First-principles data

Compound; Symmetry; Method; Result
Al5Sb4Bi; R3m; GGA-PBEsol; cell volume V (hexagonal axes, 30 atoms) 895.1 Å³
Au2SiSb; R3m; HSE; volume of the unit cell (hexagonal axes, Z = 3) 249.0 Å³
AlPGeS; P3m1; HSE06+D3; volume of the conventional unit cell (4 atoms) 88.87 Å³
HfNb2TiO8; Cmm2; SevenNet-l3i5 (machine-learned potential); "unit cell volume 289.3 Å³; number of formula units Z 2; volume per atom 12.06 Å³"
InAl2Sb3; Imm2; PET-OMat-S (machine-learned potential); "unit cell volume (12 atoms) 385.8 Å³; volume per atom 32.15 Å³"
TaSeS; R3m; r²SCAN+rVV10; "unit-cell volume (hexagonal axes, Z = 3) 188.0 Å³; volume per atom 20.89 Å³"
ordered RbAuI2.5Cl0.5; Cm; PET-OMat-S+D3(BJ) (machine-learned potential); "cell volume V (20 atoms) 756.0 Å³; volume per atom 37.80 Å³"
LiHgO; I4/mmm; r²SCAN; "volume of the unit cell 204.1 Å³; number of formula units Z 4; volume per atom 17.01 Å³"